Calculated properties

r2SCAN+U predicts that orthorhombic Ga2CrSbO8 (Cmmm) has a mean phonon frequency (Ga) of 221 cm-1, a mean phonon frequency (Cr) of 330 cm-1, a mean phonon frequency (Sb) of 230 cm-1 and a mean phonon frequency (O) of 478 cm-1.
PBEsol+DMFT at 600 K with a fixed double counting predicts that rhombohedral Sc4Ni3Sn4 intermetallic (R3) (double counting: fixed, kelvin: 600) has a magnetic ions' share of the states at the poorer edge of the gap by DMFT, taken as 0 if there is no gap or a wide band sets it of 0.00 %.
r2SCAN+rVV10 gives Ba3Pd4Bi4 (Immm) a states at the Fermi level of 0.44 per eV per atom.
r2SCAN+rVV10 gives monoclinic potassium thallium indium chloride KTl2In3Cl6 (C2/m) an energy above hull of 85 meV/atom, a cohesive energy of 3.02 eV/atom, a density of 4.41 g/cm³ and a formation energy with spin-orbit coupling of -1.196 eV/atom.
DFT (r2SCAN) gives Sc7Pd2TeSe (Imm2) a volume of 21.6 Å³/atom.
DFT (r2SCAN) predicts that a monoclinic rhodium platinum germanide Rh3PtGe4(001) slab (Pm) (Ge-terminated, with Rh beneath and, on the other side, Ge-terminated, with Rh, Rh, Ge, Ge and Pt beneath) has a mean surface energy of 1.68 J/m² and a mean tensile surface stress averaged over directions of -0.4 N/m.
DFT (r2SCAN) predicts that rhombohedral Rh4Ir2Pd intermetallic (R-3m) has a shear modulus of 153 GPa, a Young's modulus of 390 GPa, a Poisson ratio of 0.28, a density of 15.3 g/cm³, a hydrostatic bulk modulus of 289 GPa and a universal anisotropy index of 0.40.
r2SCAN with HSE06 band edges gives a copper vacancy in monoclinic copper gallium aluminum selenide Cu3GaAl2Se6 (C2) (2b (0, 0.25, 0.5)) a transition level above valence band (0/-1) of 0.08 eV and a transition level below conduction band (0/-1) of 1.83 eV.
DFT (r2SCAN) predicts that tetragonal Pd2Pt6Zn intermetallic (P42/mnm) has a permittivity at 633 nm (ε1) of -20 and a permittivity at 633 nm (ε2) of 20.
r2SCAN+U and HSE06 predicts that monoclinic Ca2Mn2Si4O11(OH)4·2H2O (C2) (remark: signs depend on the cell's orientation) has a piezoelectric strain coefficient (d14) of 1.6 pC/N, a piezoelectric strain coefficient (d16) of 1.2 pC/N, a piezoelectric strain coefficient (d21) of -0.6 pC/N, a piezoelectric strain coefficient (d22) of 0.9 pC/N, a piezoelectric strain coefficient (d23) of 0.4 pC/N and a piezoelectric strain coefficient (d25) of 2.4 pC/N.
DFT (r2SCAN) gives orthorhombic Ti3Pd2Al3 intermetallic (Pmmm) a mean Bader basin volume (Ti) of 11.6 Å³, a mean Bader basin volume (Pd) of 24.2 Å³ and a mean Bader basin volume (Al) of 13.4 Å³.
DFT (r2SCAN) gives rhombohedral thallium gallium aluminum antimonide Tl2Ga2AlSb5 (R3m) a lowest optical phonon at the zone centre (negative if imaginary) of 21.22 cm⁻¹.
TM gives tetragonal beryllium cadmium telluride Be4CdTe5 (I-4m2) a mean electron mass of 0.39 m_e.
DFT (r2SCAN) gives trigonal Ba6RhAgAu intermetallic (P-31c) a states at Fermi level with spin-orbit coupling of 0.63 per eV per atom.
HSE06 + spin-orbit coupling predicts that p-type conduction in monoclinic Cu2HgSiTe2S2 (C2) has a highest power factor over relaxation time (300 K) of 17 ×10¹⁰ W/(m K² s), a highest power factor over relaxation time (600 K) of 39 ×10¹⁰ W/(m K² s) and a highest power factor over relaxation time (900 K) of 58 ×10¹⁰ W/(m K² s).
HSE06 fit to orders, Monte Carlo gives HoFeO3 perovskite (remark: classical, and 680 K with the quantum factor) a Néel temperature by the fit to orders in HSE06 of 486 K. As measured, it has a Néel temperature of 639 K (orthorhombic perovskite, canted, weak ferromagnetism).
DFT (r2SCAN) gives orthorhombic barium nickel nitride Ba2Ni3N2 (Aea2) a magnetisation of 0.10 T and a spin polarisation at Fermi level of 5 %.
hybrid DFT (HSE06) predicts that monoclinic chromium molybdenum oxide Cr2MoO8 (Cm) has a sizes of the largest moments within atomic spheres (Cr) of 0.81 μB and a sizes of the largest moments within atomic spheres (O) of 0.16 μB.
DFT (r2SCAN) predicts that Ba3Pb2(BO3)3Cl (C2221) has a strongest Raman line of 200 cm-1, a strongest Raman line percent of area of 18, a strongest Raman line efficiency of 89 ×10⁻⁹ per cm per sr, a total Raman efficiency of 480 ×10⁻⁹ per cm per sr and a mean electronic permittivity of 3.57.
DFT (r2SCAN) predicts that hexagonal Nb2RuAl3 intermetallic (P63/mmc) has an interband ε2 (0.5 eV) of 79, an interband ε2 (0.75 eV) of 45, an interband ε2 (1 eV) of 45, an interband ε2 (1.25 eV) of 36, an interband ε2 (1.5 eV) of 29 and an interband ε2 (2 eV) of 24.
r2SCAN + spin-orbit coupling predicts that p-type conduction in orthorhombic ruthenium silicide Ru2Si3 (Pbcn) (remark: The undoped crystal's own electrons and holes change the coefficient by 10 μV/K or more up to 10¹⁸ per cm³ at 900 K, and the second set's often at heavier doping and lower temperature too. Those values hang on the gap, and on giving electrons and holes the same relaxation time. HSE06 gives these bands a gap of 1.08 eV) has a Seebeck coefficient at 600 K (doping 1e+18 per cm³) of 441 μV/K, a Seebeck coefficient at 600 K (doping 1e+19 per cm³) of 252 μV/K, a Seebeck coefficient at 600 K (doping 1e+20 per cm³) of 93 μV/K and a Seebeck coefficient at 600 K (doping 1e+21 per cm³) of 36 μV/K.
r2SCAN + spin-orbit coupling predicts that tetragonal potassium fluoride KF4 (P4/mbm) has a r2SCAN gap with the coupling of 2.21 eV.
r2SCAN+rVV10 gives Rb3TlO3 (P21/c) a volume of 22.3 Å³/atom.
r2SCAN + spin-orbit coupling predicts that orthorhombic silver copper sulfide AgCuS (Pnma) (remark: The undoped crystal's own electrons and holes change the coefficient by 10 μV/K or more up to 10¹⁸ per cm³ at 600 K and up to 10¹⁹ at 900 K, and the second set's often at heavier doping and lower temperature too. Those values, of which some even have their sign reversed, hang on the gap, and on giving electrons and holes the same relaxation time. r2SCAN usually makes a gap too narrow) has a undoped conductivity over relaxation time (a, 300 K) of 4.8e-06 ×10¹⁸ per Ω m s, a undoped conductivity over relaxation time (a, 600 K) of 0.010 ×10¹⁸ per Ω m s, a undoped conductivity over relaxation time (a, 900 K) of 0.18 ×10¹⁸ per Ω m s, a undoped conductivity over relaxation time (b, 300 K) of 1.3e-05 ×10¹⁸ per Ω m s, a undoped conductivity over relaxation time (b, 600 K) of 0.022 ×10¹⁸ per Ω m s and a undoped conductivity over relaxation time (b, 900 K) of 0.36 ×10¹⁸ per Ω m s.
DFT (r2SCAN) gives Y2Ru3Ge (R-3m) a mean spins with what they induce (Ru) of 0.68 μB.
r2SCAN+SOC gives hexagonal hafnium platinum germanide HfPtGe (P63mc) a density of states within about 0.2 eV of the Fermi level of 0.230 states/eV per atom.
DFT (r2SCAN) gives orthorhombic indium tin sulfide In2SnS4 (Pnma) a mean Bader charge (In) of 1.41 e, a mean Bader charge (Sn) of 1.09 e and a mean Bader charge (S) of -0.98 e.
r2SCAN+rVV10 gives orthorhombic Na3Ba2SrBiSb2 (Amm2) a quadrupole coupling size (Sr) of 36.8 MHz, a highest NQR line (Sr) of 6.13 MHz, a field gradient Vzz (Bi) of -10.6 ×10²¹ V/m², a field gradient's asymmetry (Bi) of 0.21, a quadrupole coupling size (Bi) of 108 MHz and a highest NQR line (Bi) of 17.9 MHz.
DFT (r2SCAN) predicts that SrNi3Zn9 (C2/m) has an absorption of a small sphere in water (400 to 700 nm) of 15 μm²/μm³ and an absorption of a small sphere in water (700 to 1350 nm) of 4.6 μm²/μm³.
DFT (r2SCAN) gives α-Ge3N4 a density of 5.24 g/cm³, an energy above competing phases of -155 meV/atom and a cohesive energy of 4.56 eV/atom. Measurements on it find a density of 5.25 g/cm³ (α).
DFT (r2SCAN) gives tetragonal RhSnSbO6 (P42nm) an electrons per atom (filled shells, Sb 5s) of 0.7, a band centre from the valence band top (filled shells, Sb 5s) of -9.59 eV, an electrons per atom (filled shells, Sb 5p) of 1.1, a band centre from the valence band top (filled shells, Sb 5p) of -6.24 eV, an electrons per atom (filled shells, O 2p) of 5.0 and a band centre from the valence band top (filled shells, O 2p) of -4.23 eV.
hybrid DFT (HSE06) gives orthorhombic scandium gallium aluminum phosphide Sc3GaAl2P6 (C222) a volume of 20.4 Å³/atom.